Computed values

Task: estimate the DFT-r2SCAN result for CuBa2LiP2 in P-6m2, #187.
Answer: density-of-states mass of conduction electrons 1.3 m_0, electron effective density of states (Nc) at room temperature 3.6e+19 cm⁻³, energy separation to the next conduction band 0.08 eV, hole effective mass 0.39 m_0, effective hole mass for density of states calculations 0.74 m_0 and valence band effective density of states Nv at room temperature 1.6e+19 cm⁻³

Task: estimate the r2SCAN+rVV10 result for orthorhombic Cu2BaS2.
Answer: density 5.76 g cm⁻³, E_compound − E_competing phases -9 meV atom⁻¹ and atomisation energy per atom 4.47 eV per atom

Q: What does DFT-PBEsol give for Sr2KO6I in R-3, #148 (under biaxial strain of +1.5% in the (11-20) plane)?
A: The lowest q = 0 optical phonon frequency ν_opt (minus sign if imaginary) is 80.34 cm^-1, the average high-frequency dielectric constant is 3.300 and the isotropically averaged refractive index n(λ → ∞) is 1.817.

Task: estimate the r2SCAN+SOC result for TlFr5F6 in C2/m, #12.
Answer: valence-band spin splitting Δv 0.00 meV, valence-band spin-splitting coefficient α 0.00 eV Å, spin splitting of the conduction band 0.00 meV and SOC-induced spin-splitting parameter α (conduction band) 0.00 eV Å

Task: estimate the r2SCAN+rVV10 result for BiPd4Sb12 in Im-3, #204.
Answer: total DOS at the Fermi energy calculated with SOC 0.53 per eV per atom

Q: What does DFT-r2SCAN give for PtIrV6 in Pm-3, #200?
A: The CIELAB lightness is 85, the color coordinate a* is 0.00, the CIELAB b* is 3 and the CIE 1976 a,b chroma is 3.

Task: estimate the r2SCAN+U result for CuFeCm2O6 in P2_1/c, #14.
Answer: density-of-states mass of conduction electrons 3.9 m_0, electron effective density of states (Nc) at room temperature 1.9e+20 cm⁻³, energy offset of the next same-spin conduction band 0.00 eV, absolute energy difference between the majority- and minority-spin conduction band edges 1.53 eV, hole effective mass 2.1 m_0 and effective hole mass for density of states calculations 4.9 m_0

Q: What does r2SCAN+SOC give for HfZnSr2S5 in Cmc2_1, #36?
A: The Seebeck coefficient S (undoped, DOS scattering, 900 K) is -668 uV/K.

Task: estimate the r2SCAN with HSE06 band edges result for InP(110) contacted by RhSn2 (remark: this method failed its lab check).
Answer: barrier height ΦBn 0.27 eV and barrier height ΦBp 1.07 eV

Q: What does DFT-HSE06 give for NiTi4Hf2Sb in Pm, #6 (under biaxial strain of -1.6% in the (100) plane)?
A: The mean density of states in a window of roughly ±0.2 eV centred on EF is 0.613 states/eV per atom, the strain energy per atom is 6.954 meV atom⁻¹ and the mean in-plane stress σ∥ (positive = tensile) is -4.144 GPa.

Q: What does DFT-HSE06 give for MgCd2Se2Te in P3m1, #156 (remark: doubtful: it includes the strain energy of another functional's geometry)?
A: The ΔHf is -0.86 eV per atom.

Task: estimate the DFT-r2SCAN result for SrO3 in Aea2, #41.
Answer: Froehlich coupling parameter of the electron polaron 5.61, valence-band Fröhlich constant 7.26 and mean longitudinal optical phonon energy 33 meV

Task: estimate the DFT-r2SCAN result for Zn3Cu in P6_3/mmc, #194.
Answer: resistivity–mean free path product along the worst axis 8.78 ×10⁻¹⁶ Ω m²

Task: estimate the DFT-r2SCAN result for parafransoletite (Ca3Be2(HPO4)2(PO4)2·4H2O).
Answer: electric field gradient Vzz at Be 0.12 ×10²¹ V/m², asymmetry parameter η of the Be EFG tensor 0.41, magnitude of e²qQ/h at the Be site 0.153 MHz and Be NQR frequency ν_NQR (highest line) 0.079 MHz

Q: What does r2SCAN+rVV10 and r2SCAN give for Ga2ZnTe2Se2 in C2, #5 (remark: signs depend on the cell's orientation)?
A: The piezoelectric constant e14 is 0.03 C/m², the piezoelectric constant e16 is -0.11 C/m², the piezoelectric constant e21 is -0.06 C/m², the piezoelectric constant e22 is -0.02 C/m², the piezoelectric constant e23 is 0.08 C/m² and the piezoelectric constant e25 is 0.02 C/m².

Q: What does TM give for Sr2LiPd4Sb3 in P-4m2?
A: The mean density of states in a window of roughly ±0.4 eV centred on EF is 0.451 states/eV per atom.